Computed values

BiHfTaO6 in P-31c by DFT (r2SCAN) -> mean electron effective mass 0.82 electron masses
Hf$_5$Al$_3$N in P6$_3$/mcm by DFT (r2SCAN) -> ratio of the second-greatest to the greatest of the three principal plasma energies 0.56, share of sunlight that a flat surface absorbs 46 %, transmittance of daylight through a film 10 nm thick 25 %, plasmonic quality −ε1/ε2 at 633 nm 0.01, reflectance at 633 nm 57 %, contrast of the reflectance between polarisations at 633 nm 6 points
Ti$_5$B$_6$ in Cmmm by DFT (r2SCAN) -> mean linear thermal expansion (1000 K) 8.3 ppm/K, mean linear thermal expansion (1300 K) 8.5 ppm/K
MAX-phase Mn$_2$GaC by DFT (r2SCAN) -> mean Bader charge (Mn) 0.83 e, mean Bader charge (Ga) -0.29 e, mean Bader charge (C) -1.36 e
CaIr$_2$Ga$_9$ in P6/mmm by DFT (r2SCAN) -> states at the Fermi level 0.15 per eV per atom
L12 MnNi$_3$ in Pm$\bar{3}$m, -2% [110] uniaxial strain by DFT (r2SCAN) -> density of states within about 0.2 eV of the Fermi level 0.481 states/eV per atom, mean Fermi velocity 4.630 10⁵ m/s, spin polarisation near the Fermi level -23.67 %, largest spin moment on one atom 3.594 μB, energy relative to the unstrained cell 4.186 meV/atom, uniaxial stress, positive in tension -6.175 GPa [experimental value: unstrained MnNi3 (Pm-3m): ordered moment 3.15 μB (for Mn, atomically ordered alloy, approximate value)]
BeHg$_2$Te$_3$ in Cmc2$_1$ by optB86b-vdW -> computed band gap 0.37 eV
Mg2Pt3Si in R-3m by hybrid DFT (HSE06) -> computed band gap 0.00 eV